Computed values

When Ta2WB2 (P4/mbm) is calculated with r2SCAN meta-GGA, the C_abs/V of a small sphere in water (400–700 nm) is 11 μm²/μm³ and the C_abs/V of a small sphere in water (700–1350 nm) is 4.0 μm²/μm³.
We ran r2SCAN+rVV10 on Eu11Zn6Sb12 (C2/m, monoclinic) and found that its net magnetization is 2.7 μB per atom.